{"compound": "Si: silicon with 3 P added and 4 Si removed, in charge state +1, structure 44f16a", "method": "PBEsol", "energy relative to the starting structure [eV]": -1.75}